| Crystal | Space group | Theory | Cell volume [Å³] | Number of formula units Z |
|---|---|---|---|---|
| Mg2O(CN2) | P6_3/mmc, hexagonal | r2SCAN+rVV10 | 120.4 | 2 |